First-principles data

r2SCAN predicts that rutile GeO2 in P42/mnm has an average LO phonon energy of 87 meV.